Within GGA-PBE, hexagonal SmRh₃B₂ (P6/mmm, hexagonal) (remark: 4f moments left out) is found to have a magnetic moment of 0.00 μB per atom.
Within GGA-PBE, cubic PrFe₄P₁₂ (Im3̄, cubic) (remark: 4f moments left out) is found to have a magnetic moment of 0.00 μB per atom.
Within r²SCAN, InPoBr (Pmmn) is found to have a magnetic moment of 0.00 μB per atom.
tetragonal Ac₂IrTl₄In₄ (P4/mmm, tetragonal) was studied in r²SCAN, where its magnetic moment equals 0.00 μB per atom.
Within r²SCAN, orthorhombic CoMnRhS₄ (Imma, orthorhombic) is found to have a magnetic moment of 0.00 μB per atom.
Within LAK, tetragonal CuNiMnIn (P4/nmm, tetragonal) ((1,1) superlattice) is found to have a magnetic moment of 1.13 μB per atom.
Within r²SCAN, orthorhombic VO (vanadium monoxide) (Pbcm, orthorhombic) is found to have a magnetic moment of 0.00 μB per atom.
Within r²SCAN+rVV10, Tl2Pt3S4 (Fmmm) is found to have a magnetic moment of 0.00 μB per atom.
Within GGA-PBE, Na3InO3 (P-1) is found to have a magnetic moment of 0.00 μB per atom.
Within r²SCAN+U, Cs2AgCrCl6 (P-3m1) is found to have a magnetic moment of 0.00 μB per atom.
Within r²SCAN, tetragonal KEuCr₂O₆ (P4/mmm, tetragonal) is found to have a magnetic moment of 0.00 μB per atom.
GdScSi2 (Pmn21) was studied in GGA-PBE, where its magnetic moment equals 0.00 μB per atom.
Sc4Ni4Si7 (I4/mmm) was studied in r²SCAN, where its magnetic moment equals 0.00 μB per atom.
tetragonal PbHBr (P4/nmm, tetragonal) was studied in r²SCAN+rVV10, where its magnetic moment equals 0.00 μB per atom.
trigonal Ba₂NiMoO₆ (P3̄m1, trigonal) was studied in r²SCAN+U, where its magnetic moment equals 0.00 μB per atom.
rhombohedral InAlF₆ (R3̄, rhombohedral) was studied in r²SCAN, where its magnetic moment equals 0.00 μB per atom.